Computed values

HfMnSb in P4/nmm by r2SCAN -> unit cell volume (6 atoms) 111.8 Å³
CdSeTeZn in Pmm2 by PBE -> unit cell volume (4 atoms) 118.4 Å³